compound & symmetry & method & harmonic heat capacity at 298 K by a learned potential [J/(mol K)] \\
\hline
monoclinic titanium tin fluoride TiSnF6 & P21 & a learned potential, harmonic, at constant volume, on a structure that the potential relaxed and DFT didn't & 166.4 \\